- TiIr2B4 (Immm): MACE-MPA-0 (machine-learned potential) (remark: doubtful: it relaxed to a cell whose proportions differ from the given one's by over 8%) volume of the unit cell 135.0 Å³, number of atoms in the cell 14